ScRhSb (Pnma, No. 62) by r²SCAN → ρλ along the worst axis 38.7 ×10⁻¹⁶ Ω m²
LaMg₁₀Pd₂ (Fmmm, No. 69) by r²SCAN → ρλ along the worst axis 20.6 ×10⁻¹⁶ Ω m²
Ba₆PdIn (C2/m, No. 12) by r2SCAN+rVV10 → ρλ along the worst axis 67.2 ×10⁻¹⁶ Ω m², transport spin polarization Pt -26 %
ZrTi₃Ni₂ (C2/m, No. 12) by r²SCAN → ρλ along the worst axis 25.2 ×10⁻¹⁶ Ω m², transport spin polarization Pt 13 %
Ta₃CSe₃ (R3̄, No. 148) by r2SCAN+rVV10 → ρλ along the worst axis 56.1 ×10⁻¹⁶ Ω m²
HfTi₄Ru (C2/m, No. 12) by r²SCAN → ρλ along the worst axis 24.7 ×10⁻¹⁶ Ω m²
Sc₂Bi (P4/nmm, No. 129) by r²SCAN → ρλ along the worst axis 58.7 ×10⁻¹⁶ Ω m², transport spin polarization Pt 8 %
Zr2TiS4 (C2/m) by r²SCAN → ρλ along the worst axis 52.0 ×10⁻¹⁶ Ω m²
SrZn₃Al (I4mm, No. 107) by r²SCAN → ρλ along the worst axis 12.7 ×10⁻¹⁶ Ω m²
Mg₅IrAg₄ (P4/mmm, No. 123) by r²SCAN → ρλ along the worst axis 12.0 ×10⁻¹⁶ Ω m²
TiW (Cmmm, No. 65) by r²SCAN → ρλ along the worst axis 12.4 ×10⁻¹⁶ Ω m²
La6Sn2SbTe3 (C2/m) by r2SCAN+rVV10 → ρλ along the worst axis 57.8 ×10⁻¹⁶ Ω m²
YScAg₄ (Cmmm, No. 65) by r²SCAN → ρλ along the worst axis 20.5 ×10⁻¹⁶ Ω m²
Tb2OsB6 (Pbam) by r²SCAN → ρλ along the worst axis 125 ×10⁻¹⁶ Ω m²
Ca₆Zn₂Al (Immm, No. 71) by r²SCAN → ρλ along the worst axis 47.2 ×10⁻¹⁶ Ω m², transport spin polarization Pt 17 %
niobium(IV) telluride (R3m, No. 160) by r2SCAN+rVV10 → ρλ along the worst axis 205 ×10⁻¹⁶ Ω m², transport spin polarization Pt -29 %